Q: What does HSE06 + spin-orbit coupling give for holes in OsNa2O4 (space group P-62m)?
A: The peak relaxation-time-normalized power factor at 300 K is 36 ×10¹⁰ W/(m K² s), the peak relaxation-time-normalized power factor at 600 K is 71 ×10¹⁰ W/(m K² s) and the peak relaxation-time-normalized power factor at 900 K is 93 ×10¹⁰ W/(m K² s).

Task: estimate the r2SCAN with HSE06 band edges result for Si_As in AuGeAs (space group C2) (at the allowed chemical potentials that minimize its formation energy).
Answer: energy of defect formation with the Fermi level at the gap centre 0.38 eV

Q: What does EAM (force field) give for AlTi3Pt3Co (space group C222)?
A: The bulk modulus B0 is 178 GPa.

Task: estimate the PET-OMAD-S (machine-learned potential) result for CrTi2 (space group Cmcm) (at a pressure of 4 GPa).
Answer: lowest ω_opt(Γ) (< 0 if imaginary) 127.3 1/cm

Task: estimate the r2SCAN result for Ti3Si (space group I4/mmm).
Answer: density of states at the Fermi level 0.72 per eV per atom

Task: estimate the TPSSh result for PbGe3O8 (space group P2/m).
Answer: calculated energy gap 1.45 eV

Q: What does r2SCAN give for hexagonal WC (space group P-6m2)?
A: The W RMS displacement per axis at 298 K is 0.035 Å and the C RMS displacement per axis at 298 K is 0.053 Å.

Task: estimate the r2SCAN result for Nb2GdK3O8 (space group P-3m1).
Answer: effective density of states in the valence band at 300 K 1.2e+21 cm⁻³, E(VB) − E(VB−1) in the spin channel of the valence-band maximum 0.00 eV and separation of the valence-band edges of the two spin channels 0.00 eV